CaPt₄Tl (space group F4̄3m) was studied in r2SCAN, where its states at the Fermi level equals 0.29 per eV per atom.
NaGaO₂ (space group R3̄m) (+3% biaxial strain parallel to (0001)) was studied in DD-RSH-CAM, where its calculated band gap equals 6.34 eV.
Sn substituting for Ag in hcp Ag (space group P63/mmc) (1 in 36) was studied in PBEsol (remark: doubtful), where its density of states within about 0.4 eV of the Fermi level equals 0.265 states/eV per atom.
Within r²SCAN+U, CrV(PO₄)₂F₂ (space group P1̄) is found to have a mean spins with what they induce (Cr) of 3 μB.
the (112̄0) PtNi₃Cu₂Al₄ surface (space group P3m1) (8.0 Å thick layer) was studied in LDA (remark: doubtful: it includes the strain energy of another functional's geometry), where its surface energy equals 1.96 J/m².
a film of copper (001) on Hf-terminated strontium hafnate (010) was studied in r²SCAN+rVV10, where its spacing equals 1.95 Å.
Within r2SCAN, Ba₃CdNb₂O₉ (space group P3̄m1) is found to have a distance to the next valence band of 0.00 eV.
La₃NiSn₇ (space group Amm2) was studied in r2SCAN, where its elastic constant (C44) equals 34.6 GPa, its elastic constant (C55) equals 31.0 GPa and its elastic constant (C66) equals 49.4 GPa.
HfTiN₂ (space group R3̄m) was studied in r2SCAN (remark: metallic, and in good metals electrons carry most of the heat), where its electronic thermal conductivity by Wiedemann Franz at 300 K equals 33 W/(m K), its bulk over shear modulus equals 1.54, its longitudinal sound speed equals 7.17 km/s, its transverse sound speed equals 4.23 km/s, its mean sound speed equals 4.69 km/s, its Debye temperature equals 635 K and its minimum lattice thermal conductivity equals 1.8 W/(m K).
Within r²SCAN and r²SCAN+rVV10, AsPS₃ (space group Ima2) (remark: signs depend on the cell's orientation) is found to have a Pockels coefficient (r33) of 8.06 pm/V, a Pockels coefficient (r42) of -2.80 pm/V, a Pockels coefficient (r51) of -0.83 pm/V, a Pockels coefficient (r23) of -0.28 pm/V and a Pockels coefficient (r13) of -0.04 pm/V.
Within r²SCAN+rVV10 with HSE06 band edges, the orthorhombic magnesium germanium nitride (100)/tetragonal magnesium hydride (101) interface is found to have a valence offset (film less substrate) of 0.752 eV and a conduction offset (film less substrate) of 0.0379 eV.
Within r²SCAN+rVV10 with HSE06 band edges, the tetragonal Bi₂OS₂ (001)/cubic gallium phosphide (100) interface is found to have a valence offset (film less substrate) of -0.662 eV and a conduction offset (film less substrate) of -1.93 eV.
Within r2SCAN, Pd₁₂Cu₃Ag (space group P4/mmm) is found to have a reflectance (450 nm) of 64 %, a reflectance (550 nm) of 66 %, a reflectance (633 nm) of 68 % and a reflectance (650 nm) of 69 %.
Within r2SCAN, VMo4Al (space group C2/m) is found to have a field gradient Vzz (V) of 0.66 ×10²¹ V/m², a field gradient's asymmetry (V) of 0.28, a quadrupole coupling size (V) of 0.828 MHz, a highest NQR line (V) of 0.176 MHz, a field gradient Vzz (Al) of -0.79 ×10²¹ V/m² and a field gradient's asymmetry (Al) of 0.55.
NiSeO₄·H₂O (space group C2/c) was studied in r²SCAN+U, where its mean phonon frequency (Ni) equals 215 cm-1, its mean phonon frequency (H) equals 1702 cm-1, its mean phonon frequency (Se) equals 342 cm-1 and its mean phonon frequency (O) equals 461 cm-1.
zinc-blende zinc telluride (110) on an orthorhombic Si₂CN₄ (100) substrate was studied in r²SCAN+rVV10, where its work of separation equals 0.49 J/m², its shortest distance across equals 1.94 Å and its interface dipole equals -1.14 eV.